Computed values

Task: estimate the HSE06 result for WTiC2 (P-6, hexagonal).
Answer: volume of the conventional unit cell (Z = 3) 132.7 Å³ and volume per atom 11.06 Å³